Computed values

compound, symmetry, functional, elastic constant (C11) [GPa], elastic constant (C12) [GPa], elastic constant (C13) [GPa], elastic constant (C22) [GPa], elastic constant (C23) [GPa], elastic constant (C33) [GPa]
AsO5Pa, "C2/c, #15", r2SCAN meta-GGA, 174, 26.7, 76.3, 18.9, 7.6, 145